Computed values

crystal  symmetry  functional  unit cell volume [Å³]  number of atoms in the cell
Au2PbP2  Cmcm  PBEsol  412.4  20